First-principles data

- BiAl₃Pd₁₂ (space group No. 123): r²SCAN E_hull 34 meV per atom, cohesive energy 4.41 eV atom⁻¹, electronic density of states at the Fermi level N(E_F) 0.61 per eV per atom, γ_band 22.9 mJ/(mol K²), volumetric mass density 10.71 g cm⁻³, formation energy E_f calculated with spin–orbit coupling (SOC) -0.500 eV atom⁻¹
- AgPt₃Ca₄ (space group No. 25): r²SCAN E_hull 22 meV per atom, cohesive energy 4.34 eV atom⁻¹, electronic density of states at the Fermi level N(E_F) 0.26 per eV per atom, γ_band 4.88 mJ/(mol K²), volumetric mass density 7.52 g cm⁻³, formation energy E_f calculated with spin–orbit coupling (SOC) -0.766 eV atom⁻¹
- AlMo₂Si₃ (space group No. 1): r²SCAN E_hull 0.0 meV per atom, cohesive energy 5.26 eV atom⁻¹, electronic density of states at the Fermi level N(E_F) 0.32 per eV per atom, γ_band 4.50 mJ/(mol K²), volumetric mass density 6.11 g cm⁻³
- Rh₆ScY₅ (space group No. 65): r²SCAN E_hull 19 meV per atom, cohesive energy 5.66 eV atom⁻¹, electronic density of states at the Fermi level N(E_F) 0.40 per eV per atom, γ_band 11.4 mJ/(mol K²), volumetric mass density 7.91 g cm⁻³
- MgPdPt14 (space group P4/mmm): r²SCAN E_hull 15 meV per atom, cohesive energy 5.50 eV atom⁻¹, electronic density of states at the Fermi level N(E_F) 1.47 per eV per atom, γ_band 55.4 mJ/(mol K²), volumetric mass density 19.51 g cm⁻³, formation energy E_f calculated with spin–orbit coupling (SOC) -0.160 eV atom⁻¹
- VRhPdAu (space group P4mm): r²SCAN E_hull 48 meV per atom, cohesive energy 4.65 eV atom⁻¹, electronic density of states at the Fermi level N(E_F) 0.67 per eV per atom, γ_band 6.32 mJ/(mol K²), volumetric mass density 12.67 g cm⁻³, formation energy E_f calculated with spin–orbit coupling (SOC) -0.246 eV atom⁻¹
- AuLa₂Ge (space group No. 11): r²SCAN E_hull 49 meV per atom, cohesive energy 4.69 eV atom⁻¹, electronic density of states at the Fermi level N(E_F) 0.70 per eV per atom, γ_band 6.60 mJ/(mol K²), volumetric mass density 8.14 g cm⁻³, formation energy E_f calculated with spin–orbit coupling (SOC) -0.910 eV atom⁻¹
- InTm₃N (space group No. 221): r²SCAN E_hull 0.0 meV per atom, electronic density of states at the Fermi level N(E_F) 0.37 per eV per atom, γ_band 4.35 mJ/(mol K²), volumetric mass density 10.16 g cm⁻³
- Ir₂CoTi₃ (space group No. 123): r²SCAN E_hull 47 meV per atom, cohesive energy 6.27 eV atom⁻¹, electronic density of states at the Fermi level N(E_F) 0.69 per eV per atom, γ_band 9.72 mJ/(mol K²), volumetric mass density 11.3 g cm⁻³, formation energy E_f calculated with spin–orbit coupling (SOC) -0.757 eV atom⁻¹
- Y₂Te (space group No. 12): r2SCAN+rVV10 E_hull 41 meV per atom, cohesive energy 4.76 eV atom⁻¹, electronic density of states at the Fermi level N(E_F) 0.63 per eV per atom, γ_band 4.41 mJ/(mol K²), volumetric mass density 5.80 g cm⁻³, formation energy E_f calculated with spin–orbit coupling (SOC) -1.024 eV atom⁻¹
- AlZr₂Ge₃ (space group No. 38): r²SCAN E_hull 1 meV per atom, cohesive energy 5.07 eV atom⁻¹, electronic density of states at the Fermi level N(E_F) 0.25 per eV per atom, γ_band 3.60 mJ/(mol K²), volumetric mass density 6.52 g cm⁻³
- Al₃AgPt₄La₂ (space group No. 115): r²SCAN E_hull 60 meV per atom, cohesive energy 5.46 eV atom⁻¹, electronic density of states at the Fermi level N(E_F) 0.54 per eV per atom, γ_band 12.6 mJ/(mol K²), volumetric mass density 10.46 g cm⁻³, formation energy E_f calculated with spin–orbit coupling (SOC) -1.017 eV atom⁻¹
- Fe₄YB (space group No. 191): r²SCAN E_hull 22 meV per atom, cohesive energy 4.99 eV atom⁻¹, electronic density of states at the Fermi level N(E_F) 0.39 per eV per atom, γ_band 5.52 mJ/(mol K²), volumetric mass density 6.81 g cm⁻³
- ordered NbSe₁.₅S₀.₅ (space group No. 164): r2SCAN+rVV10 E_hull 50 meV per atom, cohesive energy 5.14 eV atom⁻¹, electronic density of states at the Fermi level N(E_F) 0.55 per eV per atom, γ_band 3.87 mJ/(mol K²), volumetric mass density 5.87 g cm⁻³
- Zn₃Au₂Y₂ (space group No. 12): r²SCAN E_hull 30 meV per atom, cohesive energy 3.42 eV atom⁻¹, electronic density of states at the Fermi level N(E_F) 0.45 per eV per atom, γ_band 7.35 mJ/(mol K²), volumetric mass density 9.32 g cm⁻³, formation energy E_f calculated with spin–orbit coupling (SOC) -0.655 eV atom⁻¹
- Au₂Pt₂Sr₅ (space group No. 64): r²SCAN E_hull 12 meV per atom, cohesive energy 3.82 eV atom⁻¹, electronic density of states at the Fermi level N(E_F) 0.43 per eV per atom, γ_band 9.09 mJ/(mol K²), volumetric mass density 7.62 g cm⁻³, formation energy E_f calculated with spin–orbit coupling (SOC) -0.769 eV atom⁻¹
- Ga₃Ru₄Zr (space group No. 166): r²SCAN E_hull 10 meV per atom, cohesive energy 5.41 eV atom⁻¹, electronic density of states at the Fermi level N(E_F) 0.70 per eV per atom, γ_band 13.28 mJ/(mol K²), volumetric mass density 10.14 g cm⁻³
- Ti₂MnS₄ (space group No. 12): r²SCAN E_hull 5 meV per atom, cohesive energy 4.97 eV atom⁻¹, electronic density of states at the Fermi level N(E_F) 0.25 per eV per atom, γ_band 4.06 mJ/(mol K²), volumetric mass density 3.73 g cm⁻³
- Al₃PtSc₂ (space group No. 194): r²SCAN E_hull 0.0 meV per atom, cohesive energy 4.98 eV atom⁻¹, electronic density of states at the Fermi level N(E_F) 0.62 per eV per atom, γ_band 8.70 mJ/(mol K²), volumetric mass density 5.86 g cm⁻³, formation energy E_f calculated with spin–orbit coupling (SOC) -0.891 eV atom⁻¹
- Zn₂RhSr₃ (space group No. 62): r²SCAN E_hull 3 meV per atom, cohesive energy 2.61 eV atom⁻¹, electronic density of states at the Fermi level N(E_F) 0.57 per eV per atom, γ_band 8.10 mJ/(mol K²), volumetric mass density 4.56 g cm⁻³
- La2Fe3Al9 (space group C2/c): r²SCAN E_hull 94 meV per atom, cohesive energy 4.16 eV atom⁻¹, electronic density of states at the Fermi level N(E_F) 0.48 per eV per atom, γ_band 15.8 mJ/(mol K²), volumetric mass density 4.67 g cm⁻³
- Pd3Au2Sb2 (space group C2/m): r²SCAN E_hull 84 meV per atom, cohesive energy 3.69 eV atom⁻¹, electronic density of states at the Fermi level N(E_F) 0.23 per eV per atom, γ_band 3.85 mJ/(mol K²), volumetric mass density 12.46 g cm⁻³, formation energy E_f calculated with spin–orbit coupling (SOC) -0.218 eV atom⁻¹
- TaFeTe₄ (space group No. 12): r2SCAN+rVV10 E_hull 20 meV per atom, cohesive energy 4.13 eV atom⁻¹, electronic density of states at the Fermi level N(E_F) 0.23 per eV per atom, γ_band 3.30 mJ/(mol K²), volumetric mass density 8.07 g cm⁻³, formation energy E_f calculated with spin–orbit coupling (SOC) -0.249 eV atom⁻¹ [observed: density 8.358 g/cm³ (α, single crystal, 295 K, single-crystal X-ray diffraction)]
- Sn₄Pd₂Mg₅ (space group No. 55): r²SCAN E_hull 62 meV per atom, cohesive energy 3.05 eV atom⁻¹, electronic density of states at the Fermi level N(E_F) 0.29 per eV per atom, γ_band 7.6 mJ/(mol K²), volumetric mass density 5.94 g cm⁻³, formation energy E_f calculated with spin–orbit coupling (SOC) -0.342 eV atom⁻¹